r²SCAN+rVV10 predicts that Rb3SbO3 [No. 198] has a magnetic moment per formula unit of 0.00 μB. DFT-r2SCAN predicts that epsilon-Ag3Sn has a total spin moment of 0.00 μB per formula unit. DFT-PBE gives Mn2GaB2 [No. 65] (remark: other calculations of this phase find no net moment) a net magnetic moment of 0.67 μB per formula unit. r²SCAN+rVV10 gives Mn3V2O10 [No. 12] a net magnetic moment of 0.00 μB per formula unit. DFT-PBEsol predicts that Ho5In3 [No. 65] (remark: 4f moments left out) has a magnetic moment per formula unit of 0.00 μB. DFT-r2SCAN gives ZrFe4Ge2 [Pnnm] a total magnetic moment of 9.83 μB/formula unit. DFT-r2SCAN gives Zr6GeSb [No. 81] a magnetic moment of 0.00 μB/formula unit. DFT-r2SCAN predicts that Li3Ca2N2 [No. 166] has a total spin moment per formula unit of 0.00 μB. DFT-PBEsol predicts that RaRhCu [No. 74] has a net moment of 0.00 μB/formula unit. DFT-PBEsol predicts that NiPt [No. 12] has a total magnetic moment of 1.11 μB/formula unit. DFT-r2SCAN gives BaRhBiO6 [No. 149] (remark: another spin order may be lower) a net moment of 2.00 μB/formula unit. r²SCANh predicts that NaCa3NbN4 [No. 2] has a magnetic moment of 0.00 μB per formula unit. DFT-r2SCAN predicts that CsHgTe [C2/m] has a net magnetic moment of 0.00 μB/formula unit. DFT-r2SCAN gives Mg2Cu2BeSi [No. 63] a magnetic moment of 0.00 μB per formula unit. DFT-PBEsol gives Li3Cr2MoO6 [No. 12] (remark: doubtful; other calculations of this phase find no net moment) a magnetic moment of 3.0 μB per formula unit. DFT-PBEsol predicts that HfTiNb2C2N2 [No. 123] has a magnetic moment of 0.00 μB per formula unit.